Calculated properties

- silver subfluoride (Ag₂F) [P3̄m1, no. 164]: PET-MAD-S 1.6 (machine-learned potential) conventional cell volume 44.51 Å³, number of atoms in the cell 3
- CaPtCN [P4/nmm]: DFT-PBEsol volume of the conventional unit cell 102.9 Å³, number of formula units Z 2
- GaBNP [C2/m, no. 12]: r2SCAN+D3(BJ)-ATM unit cell volume (16 atoms) 221.0 Å³
- Rb₄Ge(P₂Se₆)₂ [Pca2₁, no. 29]: optB88-vdW unit cell volume 2526 Å³, number of atoms in the cell 84
- Sr2ZrO4 [Pbam]: r2SCAN+rVV10 conventional cell volume 207.6 Å³, number of atoms in the cell 14, volume per atom 14.83 Å³
- Ca₈Cu [Fm3̄m, no. 225]: PET-OMat-S (machine-learned potential) unit cell volume (Z = 4) 1414 Å³, volume per atom 39.28 Å³
- BaSrV2O6 [Fm-3m]: DFT-r2SCAN unit cell volume (40 atoms) 470.8 Å³
- InAuPdSn [P3m1, no. 156]: DFT-PBE unit cell volume 87.55 Å³, number of formula units Z 1
- Ti₃Au₂C₂ [R3̄m, no. 166]: DFT-r2SCAN unit-cell volume (hexagonal axes) 282.2 Å³, number of formula units Z 3
- Ru5Ni3 [Cmmm]: SevenNet-0 (machine-learned potential) cell volume V (Z = 2) 205.4 Å³
- MgPbSnS₃ [P3m1, no. 156]: PET-OMat-S (machine-learned potential) volume of the unit cell (6 atoms) 139.4 Å³
- TiRh₇ [Fm3̄m, no. 225]: HSEsol unit cell volume (32 atoms) 425.3 Å³, volume per atom 13.29 Å³
- Ca3YAlTi3O12 [Pc]: B3LYP cell volume (Z = 2) 444.0 Å³
- PbSnSTe [Pmm2, no. 25]: SG4 unit-cell volume (8 atoms) 225.0 Å³
- Al4As3Sb [I212121]: vdW-DF3-opt2 unit-cell volume 790.1 Å³, number of atoms in the cell 32
- Ni3Sn4 [C2/m]: DFT-r2SCAN unit cell volume (14 atoms) 248.4 Å³
- TiPtNiHg [I4̄m2, no. 119]: DFT-PBEsol unit cell volume 119.2 Å³, number of formula units Z 2
- FeNi3Al2 [P-3m1]: DFT-r2SCAN cell volume V (Z = 1) 69.78 Å³
- Be₃SbBi [Pmm2, no. 25]: DFT-PBE conventional cell volume 99.57 Å³, number of formula units Z 1
- Cd₄MnS₄Se [I4̄, no. 82]: DFT-HSE06 unit cell volume (Z = 2) 509.6 Å³
- Zn₄SSeTe₂ [Pm, no. 6]: MACE-MPA-0 (machine-learned potential) unit cell volume 205.6 Å³, number of formula units Z 1
- Nb₆WPd [I4/mmm, no. 139]: DFT-r2SCAN cell volume V 277.5 Å³, number of formula units Z 2
- ZnCd3Al4As4O4 [P1]: DFT-HSE06 volume of the conventional unit cell 292.2 Å³, number of atoms in the cell 16, volume per atom 18.26 Å³
- BiScO₃ [R3c, no. 161]: r2SCAN+rVV10 conventional cell volume (hexagonal axes, Z = 6) 408.3 Å³
- Ni₂ZnPb [Fm3̄m, no. 225]: PET-OMat-S (machine-learned potential) cell volume 237.6 Å³, number of formula units Z 4
- Sc₂FeGaC [P4/mmm, no. 123]: HISS volume of the conventional unit cell 73.23 Å³, number of formula units Z 1
- Ca₂Rh₃Si [R3̄m, no. 166]: DFT-r2SCAN cell volume (hexagonal axes, 18 atoms) 307.4 Å³, volume per atom 17.08 Å³
- PbZrP2O8 [P-3m1]: DFT-PBEsol volume of the unit cell 169.7 Å³, number of atoms in the cell 12
- ordered Sn₀.₁Ge₀.₉ [Imm2, no. 44]: PBE+D3 unit-cell volume 501.0 Å³, number of atoms in the cell 20
- FeOF₃ [P1̄, no. 2]: r2SCAN+U+rVV10 unit cell volume 150.2 Å³, number of formula units Z 2, volume per atom 15.02 Å³
- Mn₃Ni₂Be₂₀Al₅ [C2, no. 5]: DFT-r2SCAN cell volume V 552.6 Å³, number of formula units Z 2, volume per atom 9.210 Å³
- cubic BaZrO₃: HSEsol volume of the unit cell 72.05 Å³, number of formula units Z 1